First-principles data

Calculations on U2Fe3Si5 (No. 72) with r2SCAN yield a n(Si 3p) per atom summed over filled states of 2.7 and an EF-referenced center of mass of the occupied Si 3p partial DOS of -3.90 eV.
With r2SCAN, we obtain for Rh5Ge3 (No. 55) a n(Rh 4d) per atom summed over filled states of 8.4, an EF-referenced center of mass of the occupied Rh 4d partial DOS of -2.81 eV, a n(Ge 4s) per atom summed over filled states of 1.3, an EF-referenced center of mass of the occupied Ge 4s partial DOS of -9.88 eV, a n(Ge 4p) per atom summed over filled states of 2.6 and an EF-referenced center of mass of the occupied Ge 4p partial DOS of -4.60 eV.
Calculations on Cs2Ac2ZrSe6 (No. 12) with r2SCAN+rVV10 yield a n(Se 4p) per atom summed over filled states of 4.7 and a selenium 4p band centre (filled states only, valence band top at zero) of -1.25 eV.
With r2SCAN+U+rVV10, we obtain for C6H12CaCoO12 (No. 15) a n(Co 3d) per atom summed over filled states of 7.2, a cobalt 3d band centre (filled states only, valence band top at zero) of -1.94 eV, a n(H 1s) per atom summed over filled states of 0.4, a hydrogen 1s band centre (filled states only, valence band top at zero) of -6.42 eV, a n(C 2p) per atom summed over filled states of 2.2 and a carbon 2p band centre (filled states only, valence band top at zero) of -5.78 eV.
Calculations on Ti7Al6 (R-3m) with r2SCAN yield a n(Ti 3d) per atom summed over filled states of 2.9, an EF-referenced center of mass of the occupied Ti 3d partial DOS of -1.27 eV, a n(Al 3p) per atom summed over filled states of 2.5 and an EF-referenced center of mass of the occupied Al 3p partial DOS of -3.24 eV.
Calculations on CuMnPtS4 (No. 74) with r2SCAN yield a n(S 3p) per atom summed over filled states of 4.7 and an EF-referenced center of mass of the occupied S 3p partial DOS of -4.24 eV.
Calculations on AgAl2O2(AsO4) (C2/c) with r2SCAN yield a n(Ag 4d) per atom summed over filled states of 9.9, a silver 4d band centre (filled states only, valence band top at zero) of -1.13 eV, a n(Al 3p) per atom summed over filled states of 0.7, an aluminum 3p band centre (filled states only, valence band top at zero) of -4.46 eV, a n(As 4s) per atom summed over filled states of 0.5 and an arsenic 4s band centre (filled states only, valence band top at zero) of -10.06 eV.
Calculations on CaRh2Al9 (No. 141) with r2SCAN yield a n(Rh 4d) per atom summed over filled states of 8.5, an EF-referenced center of mass of the occupied Rh 4d partial DOS of -3.54 eV, a n(Al 3p) per atom summed over filled states of 2.2 and an EF-referenced center of mass of the occupied Al 3p partial DOS of -4.21 eV.
With r2SCAN, we obtain for SrCu4P2 (No. 166) a n(Cu 3d) per atom summed over filled states of 9.8, an EF-referenced center of mass of the occupied Cu 3d partial DOS of -3.39 eV, a n(P 3p) per atom summed over filled states of 4.5 and an EF-referenced center of mass of the occupied P 3p partial DOS of -4.02 eV.
With r2SCAN, we obtain for Ca2AuGe2 (C2/m) a n(Au 5d) per atom summed over filled states of 9.7, an EF-referenced center of mass of the occupied Au 5d partial DOS of -5.02 eV, a n(Ge 4s) per atom summed over filled states of 1.6, an EF-referenced center of mass of the occupied Ge 4s partial DOS of -8.43 eV, a n(Ge 4p) per atom summed over filled states of 3.6 and an EF-referenced center of mass of the occupied Ge 4p partial DOS of -2.42 eV.
With r2SCAN, we obtain for NiInS2 (No. 9) a n(Ni 3d) per atom summed over filled states of 8.7, an EF-referenced center of mass of the occupied Ni 3d partial DOS of -2.08 eV, a n(In 5s) per atom summed over filled states of 1.0, an EF-referenced center of mass of the occupied In 5s partial DOS of -7.30 eV, a n(In 5p) per atom summed over filled states of 1.5 and a n(S 3p) per atom summed over filled states of 4.7.
With r2SCAN, we obtain for SrCaAgAu (No. 38) a n(Ag 4d) per atom summed over filled states of 9.9, an EF-referenced center of mass of the occupied Ag 4d partial DOS of -5.22 eV, a n(Au 5d) per atom summed over filled states of 9.9 and an EF-referenced center of mass of the occupied Au 5d partial DOS of -4.66 eV.